Calculations on Ni2VGa (Fm-3m) (r²SCAN-relaxed geometry) with RPA yield a ΔHf of -0.3 eV/atom.

With r2SCAN+rVV10, we obtain for Ca2CdBr6 (C2/m) a volume of 31 Å^3/atom.

With HSE06 hybrid DFT, we obtain for KMgVBr6 (C2/c) a calculated energy gap of 2.6 eV.

Calculations on La2RhPd3In2 (P3m1) with r2SCAN meta-GGA yield a 450 nm reflectance of 46 %, a 550 nm reflectance of 43 %, a 633 nm reflectance of 51 % and a 650 nm reflectance of 54 %.

Calculations on SrCo4Al8 (I4/mmm) with r2SCAN meta-GGA (remark: metallic, and in good metals electrons carry most of the heat) yield a B/G ratio of 1.36, a compressional wave velocity of 6.97 km/s, a S-wave velocity VS of 4.25 km/s, an average sound speed v_avg of 4.69 km/s, a Debye temperature of 570 K and a minimum lattice thermal conductivity κ_min of 1.4 W m⁻¹ K⁻¹.

With r2SCAN+rVV10, we obtain for V2MoSe2S4 (P3m1) a N(EF) of 0.19 per eV per atom.

Calculations on CsCoBr3 (Pm-3m) with DFT (PBEsol) (remark: not the ground state) yield a net spin moment of 0.5 μB/atom.

Calculations on HfVMo (Imma) with r2SCAN meta-GGA yield a mean atoms-in-molecules (AIM) basin volume for Hf of 15.5 Å3, a mean atoms-in-molecules (AIM) basin volume for V of 14.0 Å3 and a mean atoms-in-molecules (AIM) basin volume for Mo of 21.4 Å3.

With r2SCAN meta-GGA, we obtain for Sc2ZrZn6 (P6/mmm) an ε″ (interband, 0.5 eV) of 55, an ε″ (interband, 0.75 eV) of 27, an ε″ (interband, 1 eV) of 28, an ε″ (interband, 1.25 eV) of 25, an ε″ (interband, 1.5 eV) of 19 and an ε″ (interband, 2 eV) of 12.

Calculations on the (11-20) surface plane of Li3YAs2 (P-3m1) (d_slab = 12.6 Å) with DFT-LDA yield a surface ionisation energy of 4.0 eV.

With r2SCAN+rVV10 shifted to the HSE06 gap, we obtain for C17H14O3S2 (P-1) a n (λ = 589 nm, E at 37° to c) of 1.71, a RI at 589 nm (vibration direction 49° from b) of 2.07 and a refractive index at 589 nm in a direction 39° from the a axis of 2.13.

Calculations on MnCoGa2 (I4/mmm) with r2SCAN meta-GGA yield a ΔHf of -0.2 eV/atom.